{"formula": "orthorhombic Nb3B4(001) on orthorhombic AlInN2(010) [wurtzite (10-10)]", "xc": "r2SCAN+rVV10", "remark": "this method failed a lab check: work of separation", "work of separation (WoS) [J/m²]": 3.10}
{"formula": "orthorhombic PbZrO3(011) on orthorhombic BaGeO3(001)", "xc": "r2SCAN+rVV10", "work of separation (WoS) [J/m²]": 1.07, "closest atomic contact across the interface [angstrom]": 2.01, "potential step due to the interface dipole [eV]": 0.912}
{"formula": "tetragonal Ag2BaGeS4(110) on cubic Ar(110)", "xc": "r2SCAN+rVV10", "work of separation (WoS) [J/m²]": 0.16, "closest atomic contact across the interface [angstrom]": 3.22, "potential step due to the interface dipole [eV]": 0.46}
{"formula": "TiN(001) on TaN-terminated Ta2N(10−11) (ε-Fe2N type)", "xc": "r2SCAN+rVV10", "interfacial cleavage energy [J/m²]": 1.79, "work of adhesion (lesser of the work of separation and twice the metal surface energy) [J/m²]": 1.79, "wetting angle θ [deg]": 90, "interface spacing [angstrom]": 2.10}
{"formula": "trigonal Rb2PtC2(11-20) on trigonal La2O3(0001), fit 3", "xc": "r2SCAN+rVV10", "work of separation (WoS) [J/m²]": 0.665, "closest atomic contact across the interface [angstrom]": 2.83, "potential step due to the interface dipole [eV]": -1.31}
{"formula": "P42/mnm MoO2(100) on Pnma SrCO3(100)", "xc": "r2SCAN+rVV10", "remark": "this method failed a lab check: work of separation", "work of separation (WoS) [J/m²]": 1.18}
{"formula": "trigonal HfS2(0001) on tetragonal PtS(100)", "xc": "r2SCAN+rVV10", "work of separation (WoS) [J/m²]": 0.919, "closest atomic contact across the interface [angstrom]": 2.39, "potential step due to the interface dipole [eV]": 0.399}
{"formula": "cubic ScRh3(100) on orthorhombic Nd2S3(100)", "xc": "r2SCAN+rVV10", "remark": "this method failed a lab check: work of separation", "work of separation (WoS) [J/m²]": 2.38}
{"formula": "cubic AlP(110) on cubic CaTe(100)", "xc": "r2SCAN+rVV10", "work of separation (WoS) [J/m²]": 0.340, "closest atomic contact across the interface [angstrom]": 2.82, "potential step due to the interface dipole [eV]": 0.879}
{"formula": "Pnma Sr3SiO(100) on Amm2 BaTiO3(010)", "xc": "r2SCAN+rVV10", "work of separation (WoS) [J/m²]": 1.06, "closest atomic contact across the interface [angstrom]": 2.46}
{"formula": "tetragonal HfSiO4(101) on tetragonal HfO2(100)", "xc": "r2SCAN+rVV10", "work of separation (WoS) [J/m²]": 2.47, "closest atomic contact across the interface [angstrom]": 2.03, "potential step due to the interface dipole [eV]": 0.36}
{"formula": "hexagonal Zr(0001) on hexagonal MnAs(10-11)", "xc": "r2SCAN+rVV10", "work of separation (WoS) [J/m²]": 3.30, "closest atomic contact across the interface [angstrom]": 2.58, "contact potential [eV]": -0.51}